Calculated properties

formula & symmetry & theory & effective mass of electrons [m_0] \\
\hline
C3H6Br2Cu2N6 & P21/m & r2SCAN+rVV10 & 0.62 \\